Formula & Symmetry & lab value & Theory & Result \\
\hline
Co₂NiRh & I4/mmm & - & DFT-r2SCAN & convex hull distance ΔE_hull 23 meV/atom; E_coh 4.89 eV per atom; density of states at the Fermi level 0.70 per eV per atom; bare Sommerfeld coefficient 6.60 mJ/(mol K²); density ρ 9.87 g/cm3 \\
Mg4Au3 & R-3m & - & DFT-r2SCAN & convex hull distance ΔE_hull 4 meV/atom; E_coh 3.01 eV per atom; density of states at the Fermi level 0.26 per eV per atom; bare Sommerfeld coefficient 4.27 mJ/(mol K²); density ρ 8.54 g/cm3; formation enthalpy with spin-orbit coupling -0.585 eV per atom \\
Zr2B & R3m & - & DFT-r2SCAN & convex hull distance ΔE_hull 47 meV/atom; E_coh 6.34 eV per atom; density of states at the Fermi level 0.59 per eV per atom; bare Sommerfeld coefficient 4.17 mJ/(mol K²); density ρ 6.26 g/cm3 \\
Pd₈SnBi₂ & C2/m & - & DFT-r2SCAN & convex hull distance ΔE_hull 30 meV/atom; E_coh 4.01 eV per atom; density of states at the Fermi level 0.40 per eV per atom; bare Sommerfeld coefficient 10.4 mJ/(mol K²); density ρ 12.04 g/cm3; formation enthalpy with spin-orbit coupling -0.278 eV per atom \\
TiCoRhAl & F4̄3m & - & DFT-r2SCAN & convex hull distance ΔE_hull 0.0 meV/atom; E_coh 5.45 eV per atom; density of states at the Fermi level 0.32 per eV per atom; bare Sommerfeld coefficient 3.04 mJ/(mol K²); density ρ 7.38 g/cm3 \\
La₃Ir₇Ga₂ & R3̄m & - & DFT-r2SCAN & convex hull distance ΔE_hull 0.0 meV/atom; E_coh 6.38 eV per atom; density of states at the Fermi level 0.59 per eV per atom; bare Sommerfeld coefficient 16.7 mJ/(mol K²); density ρ 14.36 g/cm3; formation enthalpy with spin-orbit coupling -0.762 eV per atom \\
Y₃Mg₂Au₃ & P6₃/mcm & - & DFT-r2SCAN & convex hull distance ΔE_hull 27 meV/atom; E_coh 4.02 eV per atom; density of states at the Fermi level 0.66 per eV per atom; bare Sommerfeld coefficient 12.40 mJ/(mol K²); density ρ 8.12 g/cm3; formation enthalpy with spin-orbit coupling -0.798 eV per atom \\
Pd₅Pt₅Zn₂ & C2/m & - & DFT-r2SCAN & convex hull distance ΔE_hull 23 meV/atom; E_coh 4.57 eV per atom; density of states at the Fermi level 0.92 per eV per atom; bare Sommerfeld coefficient 25.9 mJ/(mol K²); density ρ 15.33 g/cm3; formation enthalpy with spin-orbit coupling -0.240 eV per atom \\
Zr₂Ta₄Al₃C₃ & C2/c & - & DFT-r2SCAN & convex hull distance ΔE_hull 0.0 meV/atom; E_coh 7.10 eV per atom; density of states at the Fermi level 0.35 per eV per atom; bare Sommerfeld coefficient 9.8 mJ/(mol K²); density ρ 9.38 g/cm3; formation enthalpy with spin-orbit coupling -0.705 eV per atom \\
TiCoNi & P3̄m1 & - & DFT-r2SCAN & convex hull distance ΔE_hull 138 meV/atom; E_coh 4.94 eV per atom; density of states at the Fermi level 0.62 per eV per atom; bare Sommerfeld coefficient 4.38 mJ/(mol K²); density ρ 7.49 g/cm3 \\
SrAt₃ & P2₁/m & - & r²SCAN+rVV10 & convex hull distance ΔE_hull 0.0 meV/atom; density of states at the Fermi level 0.11 per eV per atom; bare Sommerfeld coefficient 1.04 mJ/(mol K²); density ρ 6.90 g/cm3; formation enthalpy with spin-orbit coupling -1.153 eV per atom \\
SrRu₂Sb₂ & I4/mmm & - & DFT-r2SCAN & convex hull distance ΔE_hull 48 meV/atom; E_coh 4.40 eV per atom; density of states at the Fermi level 0.31 per eV per atom; bare Sommerfeld coefficient 3.60 mJ/(mol K²); density ρ 7.81 g/cm3; formation enthalpy with spin-orbit coupling -0.501 eV per atom \\
HfTaIr₂ & P4/mmm & - & DFT-r2SCAN & convex hull distance ΔE_hull 90 meV/atom; E_coh 7.90 eV per atom; density of states at the Fermi level 0.68 per eV per atom; bare Sommerfeld coefficient 6.36 mJ/(mol K²); density ρ 18.68 g/cm3; formation enthalpy with spin-orbit coupling -0.768 eV per atom \\
ZrCuZn & Immm & - & DFT-r2SCAN & convex hull distance ΔE_hull 49 meV/atom; E_coh 3.92 eV per atom; density of states at the Fermi level 0.53 per eV per atom; bare Sommerfeld coefficient 3.75 mJ/(mol K²); density ρ 7.71 g/cm3 \\
ZrCoPt₂ & I4/mmm & - & DFT-r2SCAN & convex hull distance ΔE_hull 66 meV/atom; E_coh 6.24 eV per atom; density of states at the Fermi level 0.40 per eV per atom; bare Sommerfeld coefficient 3.80 mJ/(mol K²); density ρ 14.42 g/cm3; formation enthalpy with spin-orbit coupling -0.786 eV per atom \\
Mg2Zn3Ge & R-3m & - & DFT-r2SCAN & convex hull distance ΔE_hull 128 meV/atom; E_coh 2.00 eV per atom; density of states at the Fermi level 0.29 per eV per atom; bare Sommerfeld coefficient 4.08 mJ/(mol K²); density ρ 5.13 g/cm3 \\
Er2Ti3Si4 & P41212 & - & DFT-r2SCAN & convex hull distance ΔE_hull 0.0 meV/atom; density of states at the Fermi level 0.62 per eV per atom; bare Sommerfeld coefficient 13.05 mJ/(mol K²); density ρ 6.21 g/cm3; μ_net without 4f moments 1.23 μB per formula unit \\
MgAu₈In₂ & C2/m & - & DFT-r2SCAN & convex hull distance ΔE_hull 24 meV/atom; E_coh 3.31 eV per atom; density of states at the Fermi level 0.25 per eV per atom; bare Sommerfeld coefficient 6.4 mJ/(mol K²); density ρ 15.14 g/cm3; formation enthalpy with spin-orbit coupling -0.232 eV per atom \\
CaZn₂Ge₂ & P4/nmm & - & DFT-r2SCAN & convex hull distance ΔE_hull 17 meV/atom; E_coh 2.93 eV per atom; density of states at the Fermi level 0.20 per eV per atom; bare Sommerfeld coefficient 2.40 mJ/(mol K²); density ρ 5.49 g/cm3 \\
BaRhSn & P4/nmm & - & DFT-r2SCAN & convex hull distance ΔE_hull 32 meV/atom; E_coh 4.22 eV per atom; density of states at the Fermi level 0.86 per eV per atom; bare Sommerfeld coefficient 6.09 mJ/(mol K²); density ρ 6.82 g/cm3; formation enthalpy with spin-orbit coupling -0.642 eV per atom \\
Ca2Pd4Ga3Al & P-4m2 & - & DFT-r2SCAN & convex hull distance ΔE_hull 25 meV/atom; E_coh 4.05 eV per atom; density of states at the Fermi level 0.49 per eV per atom; bare Sommerfeld coefficient 11.7 mJ/(mol K²); density ρ 6.62 g/cm3 \\
ThAl₃ & P6₃/mmc & density = 6.14 g/cm³ (hexagonal, powder, experimental density; X-ray density is identical), formation enthalpy = -26.7 kcal/mol (298 K) & DFT-r2SCAN & convex hull distance ΔE_hull 0.0 meV/atom; E_coh 4.61 eV per atom; density of states at the Fermi level 0.55 per eV per atom; bare Sommerfeld coefficient 5.20 mJ/(mol K²); density ρ 6.12 g/cm3; formation enthalpy with spin-orbit coupling -0.432 eV per atom \\
YRu₂Ga₂ & I4/mmm & - & DFT-r2SCAN & convex hull distance ΔE_hull 42 meV/atom; E_coh 4.96 eV per atom; density of states at the Fermi level 0.46 per eV per atom; bare Sommerfeld coefficient 5.35 mJ/(mol K²); density ρ 8.09 g/cm3 \\
La2MgAl & P4/mmm & - & DFT-r2SCAN & convex hull distance ΔE_hull 38 meV/atom; E_coh 3.55 eV per atom; density of states at the Fermi level 0.89 per eV per atom; bare Sommerfeld coefficient 8.40 mJ/(mol K²); density ρ 4.61 g/cm3 \\